Simulation summary

Sr2InBiN (P4/mmm)
functional: r2SCAN+rVV10
modulus of the indium nuclear quadrupole coupling e²Qq/h: 346 MHz
In NQR frequency ν<sub>NQR</sub> (highest line): 57.7 MHz
zz component of the Bi electric-field-gradient tensor in its principal axis system: -49.9 ×10²¹ V/m²
electric field gradient asymmetry η at the bismuth nucleus: 0.00
modulus of the bismuth nuclear quadrupole coupling e²Qq/h: 510 MHz
Bi NQR frequency ν<sub>NQR</sub> (highest line): 84.9 MHz

NiPdGaF<sub>6</sub> (No. 15)
functional: r2SCAN+U
modulus of the gallium nuclear quadrupole coupling e²Qq/h: 16.3 MHz
Ga NQR frequency ν<sub>NQR</sub> (highest line): 8.42 MHz

CuVO<sub>3</sub> (No. 8)
functional: r2SCAN
modulus of the vanadium nuclear quadrupole coupling e²Qq/h: 4.80 MHz
V NQR frequency ν<sub>NQR</sub> (highest line): 0.931 MHz

KLi4NbO5 (P-1)
functional: r2SCAN
modulus of the niobium nuclear quadrupole coupling e²Qq/h: 104 MHz
Nb NQR frequency ν<sub>NQR</sub> (highest line): 17.1 MHz